- A15 trichromium silicide: PBEsol energy of formation -0.40 eV per atom [observed: formation enthalpy -30 kcal/mol, or -0.325 eV/atom (298 K)]
- La2MgPdO6 (P21/c, monoclinic): r2SCAN r2SCAN gap without the coupling 2.09 eV
- Hf3NbSe8 (P-6m2, hexagonal), lattice fixed to that of Mo3NbSe8: r²SCAN+D3(BJ) mean distance to the nearest neighbour 2.592 Å, mean distance from the Hf site to its 6 nearest neighbours 2.600 Å
- (TiO2)0.818(Ta2O5)0.105(BaO)0.077 glass: r²SCAN+rVV10 (remark: a learned potential made the glass) electronic dielectric constant 5.09, static dielectric constant 28.4
- MgNi2In (P63/mmc, hexagonal): PBEsol+DMFT largest lasting moment of a d shell in the paramagnet 0.086 μB, largest instantaneous moment of a d shell 0.934 μB, mass enhancement of the quasiparticles 1.338
- RbBiNiCl6 (P312, trigonal): r²SCAN+U+rVV10 computed least direct gap 3.21 eV, computed band gap with spin-orbit coupling 3.03 eV
- Y4GaSn (C2/c, monoclinic): r2SCAN states at the Fermi level per eV per atom of its element (Y 4d) 0.70, states at the Fermi level per eV per atom of its element (Ga 4s) 0.013, states at the Fermi level per eV per atom of its element (Ga 4p) 0.20, states at the Fermi level per eV per atom of its element (Sn 5s) 0.011, states at the Fermi level per eV per atom of its element (Sn 5p) 0.095
- Cs2CaSnCl6 (Fm-3m): r²SCAN+rVV10 band centre from the valence band top (filled shells, Cl 3p) -2.50 eV